Simulation summary

tetragonal NiAl5 (space group No. 123) was studied in DFT-PBEsol, where its volume of the unit cell equals 88.14 Å³ and its number of atoms in the cell equals 6.
Within DFT-r2SCAN, hexagonal NiTa3S6 (space group No. 182) is found to have a unit cell volume (Z = 2) of 346.2 Å³ and a volume per atom of 17.31 Å³.